Simulation summary

rhombohedral Bi2Te3 [R-3m], Bi on Te's site, site 6c at 0 0 0.21 / r2SCAN+rVV10 with HSE06 band edges / transition level above valence band (0/-1) 0.00 eV / transition level below conduction band (0/-1) 0.85 eV
orthorhombic Cu14MoV [Imm2], on the lattice of VMoNi14 / DFT (r2SCAN) / net magnetic moment 0.14 μB per atom
orthorhombic Ga2Sc [Imma] / DFT (r2SCAN) / elastic constant (C44) 64.3 GPa / elastic constant (C55) 53.1 GPa / elastic constant (C66) 73.7 GPa
rhombohedral In4CuSbS8 [R3m], mobile electrons / HSE06 + SOC / highest power factor over relaxation time (300 K) 1.8 ×10¹⁰ W/(m K² s) / highest power factor over relaxation time (600 K) 4.8 ×10¹⁰ W/(m K² s) / highest power factor over relaxation time (900 K) 8.4 ×10¹⁰ W/(m K² s)
tetragonal ZnNi4Sr2As3 [P-4m2] / DFT (r2SCAN) / interband ε2 (3 eV) 5.4 / interband ε2 (5 eV) 6.9
monoclinic RuCs4O5 [C2] / DFT (r2SCAN) / electrons per atom (filled shells, Cs 5p) 5.9 / band centre from the valence band top (filled shells, Cs 5p) -8.78 eV / electrons per atom (filled shells, Ru 4d) 5.4 / band centre from the valence band top (filled shells, Ru 4d) -5.01 eV / electrons per atom (filled shells, O 2p) 5.0 / band centre from the valence band top (filled shells, O 2p) -2.77 eV
trigonal BiSrCsBr6 [P312] / PET-OMAD-S+D3(BJ) (machine-learned potential) (remark: doubtful: it relaxed to a cell whose proportions differ from the given one's by over 8%) / shear modulus (Hill average) 2.90 GPa / Young's modulus (Hill average) 8.14 GPa / elastic constant C11 22.93 GPa / elastic constant C12 16.67 GPa / elastic constant C13 9.92 GPa / elastic constant C33 13.76 GPa
CdAlIO6 [P-31c], at 300 K / DFT (r2SCAN) / lattice thermal conductivity (a) 9.7 W/(m K) / lattice thermal conductivity (b) 9.7 W/(m K) / lattice thermal conductivity (c) 5.3 W/(m K)
Nd3Au3Sb4 [I-43d] / r2SCAN+rVV10 / rms displacement along one axis at 298 K (Nd) 0.088 Å / rms displacement along one axis at 298 K (Au) 0.093 Å / rms displacement along one axis at 298 K (Sb) 0.082 Å
Cr3Al4 [I4/mmm], (001) surface, ending in Al over Cr and Al / DFT (r2SCAN) / work function 3.16 eV
Mg3Cd4S5Se2 [R3m], on the lattice of Mg3Zn4S5Se2 / DFT (r2SCAN) (remark: without LO-TO splitting) / highest zone-center phonon frequency 463 cm⁻¹
monoclinic MnCdO2Cl [P2_1/m] / r2SCAN+U / energy above hull 80 meV/atom / density 4.40 g/cm³
C20H16N4O16Pr2 [P-1] / r2SCAN+rVV10 / volume 9.9 Å³ per atom
tetragonal Pt2YB2C [I4/mmm] / DFT (r2SCAN) / permittivity at 633 nm (ε1) 4.7 / permittivity at 633 nm (ε2) 10
Sr2MgTeO6 [C2/m], Te vacancy, in the growth that favours it most / r2SCAN with HSE06 band edges / formation energy with Fermi level at valence band top (charge -3) 15.66 eV / formation energy with Fermi level at valence band top (charge -4) 18.67 eV / formation energy with Fermi level at valence band top (charge -5) 21.59 eV / formation energy with Fermi level at valence band top (charge -6) 25.28 eV
orthorhombic CuSi2P3(010) [Imm2], SiP-terminated, with CuP beneath / DFT (r2SCAN) / work function 5.13 eV
tetragonal Y4CNO2 [I4/mmm] / r2SCAN+rVV10 / density of states within about 0.2 eV of the Fermi level 0.174 states/eV per atom
dehydroxylated pyrophyllite (Al2Si4O11) / r2SCAN+rVV10 / electrons per atom (filled shells, Al 3p) 0.7 / band centre from the valence band top (filled shells, Al 3p) -4.16 eV / electrons per atom (filled shells, Si 3p) 0.9 / band centre from the valence band top (filled shells, Si 3p) -5.83 eV / electrons per atom (filled shells, O 2p) 5.2 / band centre from the valence band top (filled shells, O 2p) -3.85 eV
orthorhombic MnNa2Si2O6 [Pnnm] / r2SCAN+U / nearest neighbours (Si–O) 1.60 Å / nearest neighbours (Mn–O) 2.14 Å / nearest neighbours (Na–O) 2.16 Å
WC-type ZrTe / HSE06 + SOC / undoped carriers of each sign (300 K) 1e+20 per cm³ / undoped carriers of each sign (600 K) 1.5e+20 per cm³ / undoped carriers of each sign (900 K) 2.3e+20 per cm³
CsBaPS4 [Pnma] / r2SCAN and r2SCAN+rVV10 / electronic permittivity 4.02 / ionic permittivity 4.73 / refractive index 2.00 / birefringence 0.042 / reflectance below the gap 0.112 / electronic polarisability 23.7 Å³ per formula unit
2H-CuInO2 [P63/mmc], In on Cu's site / r2SCAN with HSE06 band edges (remark: further charges may be stable) / unpaired electrons (charge +2) 0.00 / unpaired electrons (charge +1) 1 / unpaired electrons (charge 0) 0.00
cubic ZnTe [F-43m] / PBEsol+U (remark: doubtful) / mean electronic relative permittivity 8.846 / long-wavelength refractive index (mean over directions) 2.974 [lab value: electronic permittivity 7.28 (sphalerite), refractive index 3.06 (zincblende, single crystal, at 589 nm, 298 K)]
1L WSe2–amorphous MgO0.61N0.26 interface / dielectric-dependent PBE0 (remark: a learned potential made the glass; this method failed its lab check) / calculated insulator gap 3.254 eV